| compound | space group | method | SrCaMgPSb–SrCaMgPBi mixing energy (Cmc21 endmembers as reference) [meV per atom] |
|---|---|---|---|
| Sr₂Ca₂Mg₂P₂BiSb | #8 | hybrid DFT (HSE06) | 0.737 |